Task: estimate the HSE06+SOC result for electrons in Li2Sn(OH)6 (P21/c).
Answer: Seebeck coefficient α for a doping density of 1e+18/cm³ at 600 K -492 μV K⁻¹, Seebeck coefficient α for a doping density of 1e+19/cm³ at 600 K -296 μV K⁻¹ and Seebeck coefficient α for a doping density of 1e+20/cm³ at 600 K -123 μV K⁻¹

Task: estimate the HSE06+SOC result for holes in C8H8O4Zn (P-1) (remark: The holes are so heavy that they may hop rather than move in bands, which the calculation assumes).
Answer: Seebeck coefficient α for a doping density of 1e+18/cm³ at 900 K 759 μV K⁻¹, Seebeck coefficient α for a doping density of 1e+19/cm³ at 900 K 560 μV K⁻¹, Seebeck coefficient α for a doping density of 1e+20/cm³ at 900 K 361 μV K⁻¹ and Seebeck coefficient α for a doping density of 1e+21/cm³ at 900 K 153 μV K⁻¹

Q: What does r2SCAN with HSE06 band edges give for Pr vacancy in LiPrO2 (P21/c) (in the growth that favours it most) (remark: further charges may be stable)?
A: The ΔE_f(q = +1) with the Fermi energy at the VBM is 4.02 eV, the ΔE_f(q = 0) with the Fermi energy at the VBM is 5.06 eV, the ΔE_f(q = -1) with the Fermi energy at the VBM is 5.76 eV, the ΔE_f(q = -2) with the Fermi energy at the VBM is 6.50 eV and the ΔE_f(q = -3) with the Fermi energy at the VBM is 8.00 eV.

Task: estimate the vdW-DF-C09 result for triclinic InHSe (P-1, no. 2).
Answer: calculated smallest direct gap 1.460 eV

Task: estimate the r2SCAN result for orthorhombic Ba3Pt4As4 (Immm, no. 71).
Answer: absorption length at 30.4 nm (TDDFT) 22.9 nm, absorption length at 58.4 nm (TDDFT) 7.2 nm, TDDFT reflectance at 30.4 nm 0.67 % and TDDFT reflectance at 58.4 nm 12.0 %

Task: estimate the r2SCAN+rVV10 result for monoclinic BiPdCl6 (C2/m, no. 12).
Answer: Bader partial charge averaged over Bi sites 1.75 e, Bader partial charge averaged over Pd sites 0.92 e and Bader partial charge averaged over Cl sites -0.44 e

Task: estimate the HSE06+SOC result for holes in monoclinic Ca2VO3(AsO4) (Cm, no. 8).
Answer: Seebeck coefficient α for a doping density of 1e+18/cm³ at 600 K 799 μV K⁻¹, Seebeck coefficient α for a doping density of 1e+19/cm³ at 600 K 600 μV K⁻¹, Seebeck coefficient α for a doping density of 1e+20/cm³ at 600 K 403 μV K⁻¹ and Seebeck coefficient α for a doping density of 1e+21/cm³ at 600 K 216 μV K⁻¹

Task: estimate the r2SCAN+U and HSE06 result for La2ZnMnO6 (P21/c).
Answer: highest infrared-active longitudinal optical mode frequency 682 1/cm

Q: What does r2SCAN+U give for orthorhombic cobalt dioxide (CoO2) (Pbcn, no. 60)?
A: The saturation magnetization is 0.46 T and the Fermi-level spin polarization is -100 %.

Task: estimate the r2SCAN result for monoclinic Lu2NbVO8 (C2, no. 5) (at 3 GPa).
Answer: optical transition energy (median) 7.676 eV

Q: What does r2SCAN give for monoclinic CaSnV2O8 (C2/m, no. 12)?
A: The G-modulus is 38.9 GPa, the elastic modulus is 97.9 GPa, the ν is 0.26, the calculated density is 3.81 g cm⁻³, the bulk modulus (K) is 58.7 GPa and the universal elastic anisotropy index is 0.93.

Q: What does r2SCAN give for Ruddlesden–Popper Sr3V2O7?
A: The magnetization M is 0.2 μB/atom.

Task: estimate the HSE06 result for tetragonal Li2YbErF8 (I-4, no. 82) (remark: 4f moments left out).
Answer: highest spin magnetic moment among all atomic sites 2.957 μ_B

Task: estimate the r2SCAN+U result for tetragonal Ba2Nd2Cu2Ti2O11 (P4/mmm, no. 123).
Answer: barium electric field gradient (V_zz) 4.64 ×10²¹ V/m², EFG asymmetry (Ba) 0.00, absolute value of eQV_zz/h at the barium nucleus 26.5 MHz, highest nuclear quadrupole resonance frequency of barium 13.2 MHz, copper electric field gradient (V_zz) -10.9 ×10²¹ V/m² and EFG asymmetry (Cu) 0.00

Q: What does r2SCAN give for the 119Sn Mössbauer spectrum of cubic CrMnRuSn (F-43m, no. 216)?
A: The δ(Sn) relative to CaSnO3 or SnO2 is 1.36 mm/s and the QS(Sn) is 0.00 mm/s.

Q: What does HSE06+SOC give for holes in monoclinic Cu3PSe3S (Cm, no. 8)?
A: The Seebeck coefficient α for a doping density of 1e+18/cm³ at 900 K is 684 μV K⁻¹, the Seebeck coefficient α for a doping density of 1e+19/cm³ at 900 K is 501 μV K⁻¹, the Seebeck coefficient α for a doping density of 1e+20/cm³ at 900 K is 313 μV K⁻¹ and the Seebeck coefficient α for a doping density of 1e+21/cm³ at 900 K is 161 μV K⁻¹.